First-principles data

Within r2SCAN, monoclinic Ga6TaV5 [No. 10] is found to have a ΔH_f of -0.26 eV atom⁻¹. A neutral tungsten-site vacancy (V_{W}) in orthorhombic ClF3W [No. 71] was studied in r2SCAN, where its change in net magnetic moment per vacancy equals 0.00 Bohr magnetons. Within r2SCAN+U, γ-LiFeO2 [I41/amd] (at 300 K) is found to have an upper cut-off frequency enclosing 50% of the integrated spectral thermal conductivity κ(ω) for 100 nm grains of 109 1/cm and an upper cut-off frequency enclosing 90% of the integrated spectral thermal conductivity κ(ω) for 100 nm grains of 371 1/cm. Hole transport in orthorhombic Ba6F26Mg7 [No. 71] was studied in r2SCAN+SOC (remark: The holes are so heavy that they may hop rather than move in bands, which the calculation assumes), where its maximum PF/τ at 900 K equals 3.6 ×10¹⁰ W/(m K² s). Within r2SCAN+rVV10, monoclinic MgPu2Rb2S6 [No. 12] is found to have an electron m* (∥ b) of 7.7 m_e and an effective electron mass in the a direction of 11 m_e. Within r2SCAN, tetragonal Ir3La2RhSn4 [No. 115] is found to have a plasma frequency ω_p of 3.67 eV, a square root of the mean-square Fermi velocity of 4.57 ×10⁵ m/s, a ρλ of 17.8 ×10⁻¹⁶ Ω m², a minimum plasma energy ħω_p of 2.09 eV, a maximum plasma frequency of 4.24 eV and an electrical resistivity times electron mean free path (ρ·λ) for transport along the best axis of 13.5 ×10⁻¹⁶ Ω m². orthorhombic FeO7SbY2 [No. 74] was studied in r2SCAN, where its density equals 5.80 g/cc, its energy above the lowest-energy combination of other phases equals 10 meV per atom and its E_coh equals 5.93 eV atom⁻¹. Measurements on FeO7SbY2 (pyrochlore, Fd-3m) find a density of 5.811 g/cm³ (powder, calculated from X-ray cell). Within r2SCAN+U, PbMgMn2F8 [Cmmm] is found to have an electron occupation of the 6s subshell per lead atom of 1.9, a VBM-referenced center of mass of the occupied Pb 6s partial DOS of -5.22 eV, an electron occupation of the 6p subshell per lead atom of 0.6, a VBM-referenced center of mass of the occupied Pb 6p partial DOS of -4.75 eV, an electron occupation of the 3d subshell per manganese atom of 5.1 and a VBM-referenced center of mass of the occupied Mn 3d partial DOS of -1.73 eV. hexagonal Ni3Pr7 [No. 186] was studied in r2SCAN, where its ρλ product along the least favorable axis equals 34.3 ×10⁻¹⁶ Ω m². trigonal InPt2Se3 [No. 164] was studied in r2SCAN, where its bulk modulus B equals 52 GPa. a-Si0.63Mg0.37O1.63 was studied in r2SCAN+rVV10 (remark: a learned potential made the glass), where its harmonic vibrational heat capacity per unit mass at 100 K equals 0.274 kJ/(kg K), its harmonic vibrational heat capacity per unit mass at 150 K equals 0.442 kJ/(kg K), its harmonic vibrational heat capacity per unit mass at 200 K equals 0.581 kJ/(kg K), its harmonic vibrational heat capacity per unit mass at 250 K equals 0.694 kJ/(kg K), its harmonic vibrational heat capacity per unit mass at 300 K equals 0.785 kJ/(kg K) and its harmonic vibrational heat capacity per unit mass at 400 K equals 0.919 kJ/(kg K). a film of PdAs2(111) [Pa-3] on Zn2SiO4(21-31) [R-3] was studied in r2SCAN+rVV10 (remark: this method failed a lab check: work of separation), where its ideal work of separation equals 1.10 J/m^2.